r2SCAN+rVV10 gives C12H8FeN2 in P21/m an elastic constant (C46) of 4.4 GPa.
DFT-HSE06 gives monoclinic thallium technetium bromide (Tl3TcBr7) in Cm, No. 8 a calculated band gap of 2.1 eV.
DFT-r2SCAN gives Ca3InN3 in Cmcm a rms displacement at 298 K (Ca, a) of 0.082 Å, a rms displacement at 298 K (Ca, b) of 0.088 Å, a rms displacement at 298 K (Ca, c) of 0.080 Å, a rms displacement at 298 K (In, a) of 0.074 Å, a rms displacement at 298 K (In, b) of 0.079 Å and a rms displacement at 298 K (In, c) of 0.085 Å.
r2SCAN+rVV10 gives tetragonal magnesium zinc sulfide (MgZn2S3) in I-4m2, No. 119 a shear modulus of 29 GPa and a Young's modulus of 76 GPa.
r2SCAN+U predicts that EuMn7O12 in Im-3 has a magnetic moment of 1.7 μB per atom.
r2SCAN+rVV10 gives rhombohedral RhTe6Br3 in R-3c, No. 167 an electrons per atom (filled shells, Rh 4d) of 8.3, a band centre from the valence band top (filled shells, Rh 4d) of -2.32 eV, an electrons per atom (filled shells, Te 5s) of 1.9, a band centre from the valence band top (filled shells, Te 5s) of -10.98 eV, an electrons per atom (filled shells, Te 5p) of 3.8 and a band centre from the valence band top (filled shells, Te 5p) of -2.92 eV.
DFT-r2SCAN predicts that monoclinic cesium potassium beryllium bromide (CsKBe2Br6) in Cm, No. 8 (+1.5% biaxial strain in the (100) plane, other dimensions held) has an energy relative to the unstrained cell of 1.636 meV/atom and a mean in-plane stress, positive in tension of 0.505 GPa.
DFT-r2SCAN predicts that hexagonal hafnium nickel germanide (HfNi6Ge4) in P-6m2, No. 187 has a states at the Fermi level of 0.63 per eV per atom.